BaBe2N2 (space group I4/mcm) by r2SCAN -> frequency of the highest phonon mode 1049 1/cm, highest zone-center longitudinal optical phonon frequency 1036 1/cm, mean phonon frequency 485 1/cm, Debye characteristic temperature from the first moment of the phonon spectrum 930 K, largest frequency gap in the phonon band structure 21 1/cm, vibrational zero-point energy 90.1 meV/atom
PtSe (space group P42/mmc) by r2SCAN -> frequency of the highest phonon mode 286 1/cm, mean phonon frequency 170 1/cm, Debye characteristic temperature from the first moment of the phonon spectrum 326 K, largest frequency gap in the phonon band structure 15 1/cm, vibrational zero-point energy 31.6 meV/atom, specific heat at constant volume at 298 K 0.170 kJ/(kg K)
beryllium monoxide (space group F-43m) by r2SCAN -> frequency of the highest phonon mode 1107 1/cm, highest zone-center longitudinal optical phonon frequency 1107 1/cm, mean phonon frequency 634 1/cm, Debye characteristic temperature from the first moment of the phonon spectrum 1216 K, largest frequency gap in the phonon band structure 54 1/cm, vibrational zero-point energy 117.9 meV/atom; vs measured: BeO (P63mc): Debye temperature = 1173 K; BeO (wurtzite, P63mc): zone-centre LO phonon = 1095 cm⁻¹ (single crystal, E1)
Ti5Si3 (space group P63/mcm) by r2SCAN -> frequency of the highest phonon mode 451 1/cm, mean phonon frequency 269 1/cm, Debye characteristic temperature from the first moment of the phonon spectrum 515 K, largest frequency gap in the phonon band structure 0 1/cm, vibrational zero-point energy 49.9 meV/atom, specific heat at constant volume at 298 K 0.532 kJ/(kg K); vs measured: Debye temperature = 506 K